Simulation summary

DFT-r2SCAN run on Ga3NiCa (I4mm, no. 107) finished: resistivity × MFP, worst axis = 12.2 ×10⁻¹⁶ Ω m²